Simulation summary

At the DFT-HSE06 level, Gd5Y11O24(001) surface in P1 (top layer GdO3, then Gd2YO3, from the bulk band edges) shows a surface ionization energy of 5.55 eV.
According to DFT-HSE06, the (100) surface of In4GeS4 in Pa-3 (ending in In over In and 2 S, from the bulk band edges) has a surface ionization energy of 6.11 eV.
At the DFT-r2SCAN level, LaCu2O4(211) surface in I41/a (top layer Cu, then O, from the bulk band edges) shows a surface ionization energy of 4.76 eV.
According to r2SCAN+rVV10, KLiMgSiS4(100) surface in I-4 has a surface ionization energy of 6.38 eV.
At the DFT-HSE06 level, ordered AgInTe0.5Se1.5(001) surface in C2 (top layer Se, then In, from the bulk band edges) shows a surface ionization energy of 5.95 eV.
According to DFT-HSE06, indium niobate(001) surface in C2/m (top layer O, then O and InO, from the bulk band edges) has a surface ionization energy of 7.62 eV.
According to DFT-r2SCAN, cadmium sulfide(100) surface in P42/mnm (10.6 Å film) has a surface ionization energy of 6.23 eV. Experiment gives CdS (P63mc) a surface ionisation energy of 7.21 eV.
According to DFT-PBEsol, FrZnI3(010) surface in Cmc21 (22.1 Å film) has a surface ionization energy of 5.88 eV.
According to DFT-r2SCAN, ZnGaON(100) surface in Pca21 (top layer ZnGaON, then ZnGaON, from the bulk band edges) has a surface ionization energy of 6.08 eV.
According to DFT-HSE06, Sr2RhRuO6(10-14) surface in R-3 (top layer half a layer of O, then half a layer of O and Sr2RhRuO2, from the bulk band edges) has a surface ionization energy of 6.22 eV.
According to HISS, YSeO3F(010) surface in P21/m (3.5 Å film) has a surface ionization energy of 7.67 eV.
At the DFT-HSE06 level, pyrochlore bismuth platinate(110) surface (top layer BiPtO3, then 2 O, from the bulk band edges) shows a surface ionization energy of 5.64 eV.